Calculated properties

HSE06 predicts that K2Am2Ti3O10 (Fmm2) has a theoretical direct gap E$_{g}$^dir of 2.77 eV.
HSE06 predicts that LuMoO$_{4}$Br (No. 2) has a theoretical direct gap E$_{g}$^dir of 3.29 eV and a theoretical E$_{g}$ (with SOC) of 2.99 eV.
HSE06 gives perovskite potassium magnesium hydride a theoretical direct gap E$_{g}$^dir of 5.85 eV.
HSE06 gives SnMoF$_{5}$ (No. 15) a theoretical direct gap E$_{g}$^dir of 3.88 eV.
r²SCAN gives TiSnF$_{6}$ (No. 225) a theoretical direct gap E$_{g}$^dir of 2.79 eV and a theoretical E$_{g}$ (with SOC) of 2.78 eV.
HSE06 gives Am2TiO4 (I4/mmm) a theoretical direct gap E$_{g}$^dir of 0.23 eV.
HSE06 predicts that Rb$_{2}$Tl$_{3}$NpO$_{6}$ (No. 12) has a theoretical direct gap E$_{g}$^dir of 2.27 eV, a theoretical E$_{g}$ (with SOC) of 2.04 eV and a theoretical minimum direct band gap with spin-orbit coupling of 2.04 eV.
HSE06 gives yttrium orthocobaltite (No. 9) a theoretical direct gap E$_{g}$^dir of 2.38 eV.